First-principles data

We ran r²SCAN+rVV10 shifted to the HSE06 gap on RhTe$_{6}$Br$_{3}$ (No. 167) and found that its refractive index perpendicular to the c axis at 589 nm is 4.56 and its RI at 589 nm (along c) is 4.88.
We ran r²SCAN+U shifted to the HSE06 gap on MnHPO$_{3}$ (No. 14) and found that its refractive index n$_{b}$ at 589 nm is 1.68, its index of refraction at 14° to the a-axis for a wavelength of 589 nm is 1.68 and its 589 nm refractive index for polarization 49° off the c-axis is 1.70.
When ordered Cs$_{0.5}$K$_{0.5}$InI$_{4}$ (No. 148) is calculated with r²SCAN+rVV10 shifted to the HSE06 gap, the refractive index perpendicular to the c axis at 589 nm is 2.05 and the RI at 589 nm (along c) is 2.01.
When KTlS (P21/m) is calculated with r²SCAN+rVV10 shifted to the HSE06 gap, the 589 nm refractive index for polarization 40° off the c-axis is 2.55, the refractive index n$_{b}$ at 589 nm is 2.65 and the index of refraction at 16° to the a-axis for a wavelength of 589 nm is 2.74.
We ran r²SCAN+rVV10 shifted to the HSE06 gap on Fr$_{2}$AgAuCl$_{6}$ (No. 139) and found that its refractive index perpendicular to the c axis at 589 nm is 1.84 and its RI at 589 nm (along c) is 2.07.
When Y$_{4}$MgV$_{3}$O$_{12}$ (No. 2) is calculated with r²SCAN+U shifted to the HSE06 gap, the index of refraction at 43° to the a-axis for a wavelength of 589 nm is 2.18, the refractive index at 589 nm in a direction 45° from the b axis is 2.42 and the refractive index at 589 nm for light polarized nearly perpendicular to the ab plane is 2.88.
We ran r²SCAN shifted to the HSE06 gap + SOC on Bi2MgSnO6 (P21/c) and found that its refractive index n$_{b}$ at 589 nm is 2.46, its refractive index at 589 nm for light polarized nearly perpendicular to the ab plane is 2.52 and its index of refraction at 4° to the a-axis for a wavelength of 589 nm is 2.53.
When Ca$_{3}$Mn$_{2}$O$_{8}$ (No. 166) is calculated with r²SCAN+U shifted to the HSE06 gap, the refractive index perpendicular to the c axis at 589 nm is 2.13 and the RI at 589 nm (along c) is 2.15.
When Cs$_{2}$CaZn$_{2}$S$_{4}$ (No. 12) is calculated with r²SCAN+rVV10 shifted to the HSE06 gap, the RI at 589 nm (along c) is 2.14, the refractive index n$_{b}$ at 589 nm is 2.18 and the n(589 nm) for E ⊥ bc is 2.20.
We ran r²SCAN+rVV10 shifted to the HSE06 gap on CaPaTaS$_{6}$ (No. 163) and found that its refractive index perpendicular to the c axis at 589 nm is 3.34 and its RI at 589 nm (along c) is 3.10.
When C$_{4}$H$_{14}$B$_{5}$NO$_{11}$ (No. 2) is calculated with r²SCAN+rVV10 shifted to the HSE06 gap, the index of refraction at 38° to the a-axis for a wavelength of 589 nm is 1.50, the 589 nm refractive index for polarization 42° off the c-axis is 1.52 and the refractive index at 589 nm in a direction 56° from the b axis is 1.55.
We ran r²SCAN+rVV10 shifted to the HSE06 gap on AgTeO2F (P21/m) and found that its index of refraction at 19° to the a-axis for a wavelength of 589 nm is 2.00, its 589 nm refractive index for polarization 18° off the c-axis is 2.13 and its refractive index n$_{b}$ at 589 nm is 2.17.
When CsAgLaCl$_{5}$ (No. 15) is calculated with r²SCAN+rVV10 shifted to the HSE06 gap, the index of refraction at 35° to the a-axis for a wavelength of 589 nm is 1.71, the 589 nm refractive index for polarization 52° off the c-axis is 1.75 and the refractive index n$_{b}$ at 589 nm is 1.76.
When TlPbScCl$_{6}$ (No. 163) is calculated with r²SCAN shifted to the HSE06 gap + SOC, the refractive index perpendicular to the c axis at 589 nm is 1.99 and the RI at 589 nm (along c) is 1.91.
When KRaBiO$_{4}$ (No. 107) is calculated with r²SCAN shifted to the HSE06 gap, the refractive index perpendicular to the c axis at 589 nm is 2.12 and the RI at 589 nm (along c) is 2.24.
When NaAgSrBr$_{4}$ (No. 74) is calculated with r²SCAN+rVV10 shifted to the HSE06 gap, the refractive index along the a axis at 589 nm is 1.79, the refractive index n$_{b}$ at 589 nm is 1.83 and the RI at 589 nm (along c) is 1.80.